Task: estimate the r²SCAN result for FeMnTaGe [F-43m, No. 216].
Answer: mean phonon frequency ⟨ω⟩ for Ta atoms 156 1/cm, mean phonon frequency ⟨ω⟩ for Mn atoms 271 1/cm, mean phonon frequency ⟨ω⟩ for Fe atoms 250 1/cm and mean phonon frequency ⟨ω⟩ for Ge atoms 200 1/cm

Task: estimate the r²SCAN result for BaB4S7 [Pmn21, No. 31].
Answer: mean phonon frequency ⟨ω⟩ for Ba atoms 83 1/cm, mean phonon frequency ⟨ω⟩ for B atoms 581 1/cm and mean phonon frequency ⟨ω⟩ for S atoms 303 1/cm